## orthorhombic HfO$_8$SiSn$_2$ [Pmmn]
HSE results
unit cell volume (24 atoms): 263.2 Å³

## rhombohedral BaBiHfSb [R3m]
GGA-PBE results
cell volume (hexagonal axes): 400.9 Å³
number of atoms in the cell: 12

## monoclinic Al$_2$Ga$_3$InSb$_6$ [Cm]
r²SCAN results
unit cell volume: 721.5 Å³
number of atoms in the cell: 24

## orthorhombic Al$_2$GaInP$_4$ [Amm2]
GFN1-xTB (tight binding) results
volume of the unit cell: 363.9 Å³
number of formula units Z: 2

## hexagonal AgCeMg [P$\bar{6}$2m]
r²SCAN results
unit cell volume (Z = 3): 230.3 Å³
volume per atom: 25.59 Å³

## rhombohedral Ga$_4$Ir$_2$Sc [R$\bar{3}$m]
r²SCAN results
volume of the conventional unit cell (hexagonal axes): 336.5 Å³
number of formula units Z: 3

## TiNiPd2 [F222]
DFT-LDA results
conventional cell volume (16 atoms): 210.8 Å³

## rhombohedral Ag$_3$As$_2$CsRb$_2$ [R$\bar{3}$m]
HSE results
volume of the unit cell (hexagonal axes, 24 atoms): 765.5 Å³
volume per atom: 31.90 Å³

## tetragonal PbS$_2$Zn [P4mm]
rev-vdW-DF2 results
cell volume: 90.29 Å³
number of formula units Z: 1

## monoclinic ordered BeZn$_{0.5}$Cd$_{0.5}$Si$_2$P$_4$ [C2]
r²SCAN results
volume of the unit cell (32 atoms): 592.6 Å³

## cubic Br$_6$Cs$_2$NaSb [Fm$\bar{3}$m]
r²SCAN results
conventional cell volume (Z = 4): 1471 Å³

## Ru3GaC [Pm-3m]
r²SCAN results
cell volume V: 63.79 Å³
number of atoms in the cell: 5
volume per atom: 12.76 Å³